Computed values

Within r2SCAN+rVV10, tetragonal K$_{2}$NbBr$_{6}$ (space group I4/mmm, #139) is found to have a total spin moment per formula unit of 1.00 μB.
rhombohedral Cs$_{2}$Pt(IO$_{3}$)$_{6}$ (space group R-3, #148) was studied in r2SCAN meta-GGA, where its total spin moment per formula unit equals 0.00 μB.
Within r2SCAN meta-GGA, orthorhombic Na$_{5}$TlO$_{4}$ (space group P2$_{1}$2$_{1}$2, #18) is found to have a total spin moment per formula unit of 0.00 μB.
Within PW91, full-Heusler MnNi$_{2}$Ge is found to have a total spin moment per formula unit of 3.82 μB.
Ti4RhAu7 (space group C2/m) was studied in HISS (remark: another spin order may be lower), where its total spin moment per formula unit equals 5.62 μB.
orthorhombic ReRh (space group Pmma, #51) was studied in r2SCAN meta-GGA, where its total spin moment per formula unit equals 0.00 μB.
Within DFT (PBEsol), Chevrel-phase SnMo$_{6}$Se$_{8}$ is found to have a total spin moment per formula unit of 0.00 μB.
Within r2SCAN meta-GGA, orthorhombic TiAu$_{3}$ (space group Pmmn, #59) is found to have a total spin moment per formula unit of 0.00 μB.
Within r2SCAN meta-GGA, hexagonal CoRu$_{3}$ (space group P-6m2, #187) is found to have a total spin moment per formula unit of 1.66 μB.
Within TM, MnSb2O6 (space group P42/mnm) (remark: not the ground state) is found to have a total spin moment per formula unit of 4.89 μB.
Within HSEsol, rhombohedral InAsTe$_{3}$ (space group R3m, #160) is found to have a total spin moment per formula unit of 0.00 μB.
Within r2SCAN+rVV10, monoclinic Sn$_{2}$TeCl$_{2}$ (space group C2/m, #12) is found to have a total spin moment per formula unit of 0.00 μB.
CrTi3Te6 (space group R-3) was studied in r2SCAN meta-GGA, where its total spin moment per formula unit equals 6.01 μB.
trigonal Ga$_{2}$GeTe$_{2}$ (space group P3m1, #156) was studied in r2SCAN+D4, where its total spin moment per formula unit equals 0.00 μB.
hexagonal LiAlO$_{2}$ (space group P6$_{3}$mc, #186) was studied in r2SCAN0, where its total spin moment per formula unit equals 0.00 μB.
Gd(NO3)(OH)2 (space group P21) was studied in RPBE (remark: it relaxed far from the starting structure; in its own antiferromagnetic order), where its total spin moment per formula unit equals 0.00 μB.
tetragonal LaAgSb$_{2}$ (space group P4/nmm, #129) was studied in r2SCAN meta-GGA, where its total spin moment per formula unit equals 0.00 μB.
Within DFT (PBE), K2MgMnF6 (space group C2/m) (remark: another spin order may be lower) is found to have a total spin moment per formula unit of 5.0 μB.
orthorhombic CoPt$_{3}$Ni$_{2}$Cu$_{6}$ (space group Pmm2, #25) was studied in DFT (PBE) (remark: another spin order may be lower), where its total spin moment per formula unit equals 1.90 μB.
tetragonal SrCu$_{2}$S$_{2}$ (space group I4$_{1}$/amd, #141) was studied in r2SCAN meta-GGA, where its total spin moment per formula unit equals 0.00 μB.
L11 NiCu was studied in DFT (PBE), where its total spin moment per formula unit equals 0.20 μB.
Within r2SCAN+D3(BJ), VB2F8 (space group C2/m) is found to have a total spin moment per formula unit of 3.00 μB.
Within r2SCAN meta-GGA, hexagonal Ti$_{2}$Ni$_{3}$Be (space group P6$_{3}$/mmc, #194) is found to have a total spin moment per formula unit of 1.63 μB.
Within r2SCAN+rVV10, orthorhombic Zn$_{2}$TeS (space group Pna2$_{1}$, #33) is found to have a total spin moment per formula unit of 0.00 μB.